DFT results

| Compound | Space group | Theory | Remark | Total spin moment [μB per formula unit] |
|---|---|---|---|---|
| AuFeSe2 | Amm2, No. 38 | RPBE | another spin order may be lower | 3.19 |
| BaAl2ZrO6 | Pbcn, No. 60 | r²SCAN | - | 0.00 |
| Mn4Fe2PbSi | P-4m2, No. 115 | GGA-PBEsol | doubtful; another spin order may be lower | 4.06 |
| MnB2SnO6 | R-3 | r²SCAN | - | 0.00 |
| CdVF4 | P2/c | r²SCAN | - | 0.00 |
| Mg3Zn5Pt4O16 | P2/m | HSE | - | 0.00 |
| BaRh2Si2 | I4/mmm, No. 139 | GGA-PBE | - | 0.00 |
| Ti6NbGa5 | Immm, No. 71 | r²SCAN | - | 1.54 |
| MnCr3Pt12 | Im-3m, No. 229 | GGA-PBEsol | another spin order may be lower | 12.05 |
| Mo4Al3Ge5 | P3212 | r²SCAN | the magnetic order is undecided | 0.31 |
| Rb3LiCa2F9 | P-3m1, No. 164 | r²SCAN | - | 1.00 |
| B3AsS6 | Pa-3, No. 205 | r²SCAN | - | 0.00 |
| zinc-blende beryllium oxide | - | HSE | - | 0.00 |
| Ti4NbC3N2 | C2/m, No. 12 | r²SCAN | - | 0.00 |
| KVF2Cl2 | P4/mmm, No. 123 | PBEsol+U | another spin order may be lower | 2.00 |
| Cu2In2Se3S | C2, No. 5 | r²SCANh | - | 0.00 |